Q: What does r2SCAN+U and PBEsol+U give for Co2Mn3O8 [Pmn21, orthorhombic] (remark: signs depend on the cell's orientation)?
A: The piezoelectric coefficient e15 is -0.08 C m⁻², the piezoelectric coefficient e24 is -0.10 C m⁻², the piezoelectric coefficient e31 is -0.02 C m⁻², the piezoelectric coefficient e32 is -0.13 C m⁻² and the piezoelectric coefficient e33 is -0.30 C m⁻².

Task: estimate the r2SCAN+U and HSE06 result for ZnNiFeF6 [P42nm] (remark: signs depend on the cell's orientation).
Answer: piezoelectric coefficient e15 0.00 C m⁻², piezoelectric coefficient e31 -0.01 C m⁻² and piezoelectric coefficient e33 0.00 C m⁻²